TiPd3Zn2 (P4/mmm) was studied in r²SCAN, where its unit cell volume (6 atoms) equals 86.52 Å³.

Cu2TiO3 (Cmc2_1) was studied in r²SCAN, where its volume of the unit cell equals 328.8 Å³ and its number of atoms in the cell equals 24.

Within r²SCAN, K4OBr2 (I4/mmm) is found to have a conventional cell volume of 436.9 Å³ and a number of formula units Z of 2.

WReCo2 (Amm2) was studied in r²SCAN, where its unit cell volume (16 atoms) equals 212.0 Å³.

Within HISS, Ag2FeGeSe4 (Pmn2_1) (remark: not the ground state) is found to have a unit cell volume (16 atoms) of 402.4 Å³.

Within r2SCAN+rVV10, CaGa6Te10 (C2) is found to have a volume of the conventional unit cell (Z = 4) of 2167 Å³.

NbSi2C3 (I-4m2) was studied in MS-B86bl, where its unit-cell volume equals 141.0 Å³ and its number of atoms in the cell equals 12.

Within HISS+SOC, Ti3TaMg2C2 (P3m1) is found to have a volume of the conventional unit cell (Z = 1) of 121.5 Å³.

Within MACE-MPA-0 (machine-learned potential), Mn2FeMoO6 (R3) (remark: doubtful: it relaxed to a cell whose proportions differ from the given one's by over 8%) is found to have a unit cell volume (hexagonal axes, 30 atoms) of 361.8 Å³ and a volume per atom of 12.06 Å³.

Ho3N2Se (P-3m1) was studied in r²SCAN, where its volume of the unit cell equals 101.6 Å³, its number of atoms in the cell equals 6 and its volume per atom equals 16.94 Å³.

Within HSEsol, K2Sn2S5 (C2/c) is found to have a cell volume V of 937.8 Å³, a number of formula units Z of 4 and a volume per atom of 26.05 Å³.

Ca3Al2Ge3 (Pnma) was studied in r²SCAN, where its unit cell volume equals 729.0 Å³ and its number of formula units Z equals 4.